Calculated properties

| Compound | Space group | System | Functional | Result |
|---|---|---|---|---|
| CdHfO3 (cadmium hafnate) | R-3 | - | DFT (r2SCAN) | lowest zone-center optical phonon frequency (negative if imaginary) 105.9 cm-1; average high-frequency dielectric constant 4.290; mean long-wavelength refractive index 2.071; birefringence (n_e − n_o) -0.082 |
| TiNb2Ga | P4/mmm | - | PET-OMat-S (machine-learned potential) | lowest zone-center optical phonon frequency (negative if imaginary) 150.5 cm-1 |
| Ag2HfI6 | R-3 | fixed Na2HfI6 cell | r2SCAN+D3(BJ) | lowest zone-center optical phonon frequency (negative if imaginary) 14.29 cm-1 |
| RbNa2SbO4 | I-42m | - | r2SCAN+D3(BJ) | lowest zone-center optical phonon frequency (negative if imaginary) 110.5 cm-1; average high-frequency dielectric constant 2.734; mean long-wavelength refractive index 1.654; birefringence (n_e − n_o) 0.017 |
| Mg2GeZnO4 | Pmm2 | on the lattice of Mg2SnZnO4 | DFT (PBEsol) | lowest zone-center optical phonon frequency (negative if imaginary) -248.6 cm-1; average high-frequency dielectric constant 5.633; mean long-wavelength refractive index 2.373 |
| Mn2As (dimanganese arsenide) | P4/nmm | ε_[100] = +3%, uniaxial | DFT (PBEsol) | lowest zone-center optical phonon frequency (negative if imaginary) 56.24 cm-1 |
| NaLi2YAs2 | P-3m1 | - | MACE-MPA-0 (machine-learned potential) | lowest zone-center optical phonon frequency (negative if imaginary) 110.1 cm-1 |
| Pt2Mo-type VNi2 | Immm | +0.8% biaxial strain in the (010) plane | DFT (PBEsol) | lowest zone-center optical phonon frequency (negative if imaginary) 193.8 cm-1 |
| Mg4InSe5 | I4/mmm | - | PET-OMAD-S (machine-learned potential) | lowest zone-center optical phonon frequency (negative if imaginary) 42.18 cm-1 |
| TiMo2TaSi4 | Pmm2 | ε_[010] = -3%, uniaxial | PET-OMAD-S (machine-learned potential) | lowest zone-center optical phonon frequency (negative if imaginary) 62.60 cm-1 |
| tetragonal silver gallium disulfide | - | -1.5% (110) biaxial strain | DFT (PBEsol) | lowest zone-center optical phonon frequency (negative if imaginary) 29.19 cm-1 |
| ZnGa2ZrN4 | I-4 | - | SevenNet-0+D3(BJ) (machine-learned potential) | lowest zone-center optical phonon frequency (negative if imaginary) 156.6 cm-1 |
| Na2SnTeO6 | R3 | - | DFT (r2SCAN) | lowest zone-center optical phonon frequency (negative if imaginary) 145.7 cm-1; average high-frequency dielectric constant 3.094; mean long-wavelength refractive index 1.759; birefringence (n_e − n_o) -0.198 |
| Mo2RuAl | Immm | - | MACE-MPA-0 (machine-learned potential) | lowest zone-center optical phonon frequency (negative if imaginary) 122.4 cm-1 |
| Cr3N | P6_322 | - | DFT (PBEsol) | lowest zone-center optical phonon frequency (negative if imaginary) 150.6 cm-1 |
| C54 titanium disilicide | Fddd | -2.4% (001) biaxial strain | DFT (PBEsol) | lowest zone-center optical phonon frequency (negative if imaginary) 199.5 cm-1 |